{"formula": "Cs3CuSn4", "sg": "No. 59", "case": "temperature: 300", "xc": "DFT (r2SCAN)", "lattice contribution to the c-axis thermal conductivity at 300 K from Boltzmann transport theory at the r2SCAN level [W m-1 K-1]": 0.69}
{"formula": "Mg2SeS", "sg": "Pna21", "case": "temperature: 300", "xc": "DFT (r2SCAN)", "lattice contribution to the c-axis thermal conductivity at 300 K from Boltzmann transport theory at the r2SCAN level [W m-1 K-1]": 12.09}